DFT results

Q: What does DFT (r2SCAN) give for NaWN2 in No. 194?
A: The least plasma energy over polarisations is 0.97 eV, the ratio of the second-greatest to the greatest of the three principal plasma energies is 1, the share of sunlight that a flat surface absorbs is 67 %, the transmittance of daylight through a film 10 nm thick is 85 %, the plasmonic quality −ε1/ε2 at 633 nm is 0.00 and the reflectance at 633 nm is 11 %.

Task: estimate the DFT-PBEsol result for Ca8Pd in No. 225 (wavelength: 633, thickness: 10).
Answer: least plasma energy over polarisations 2.88 eV, ratio of the second-greatest to the greatest of the three principal plasma energies 1, reflectance at 633 nm 74 %, plasmonic quality −ε1/ε2 at 633 nm 1.67, lightness L* 87 and redness a* 0.00

Task: estimate the DFT (r2SCAN) result for CuZnSe2 in No. 156.
Answer: least plasma energy over polarisations 0.13 eV, ratio of the second-greatest to the greatest of the three principal plasma energies 1, share of sunlight that a flat surface absorbs 58 %, transmittance of daylight through a film 10 nm thick 91 %, plasmonic quality −ε1/ε2 at 633 nm 0.00 and reflectance at 633 nm 6 %

Task: estimate the DFT (r2SCAN) result for Al15Si3P11 in No. 25.
Answer: least plasma energy over polarisations 0.00 eV, ratio of the second-greatest to the greatest of the three principal plasma energies 1, share of sunlight that a flat surface absorbs 70 %, transmittance of daylight through a film 200 nm thick 9 %, plasmonic quality −ε1/ε2 at 555 nm 0.00 and reflectance at 555 nm 32 %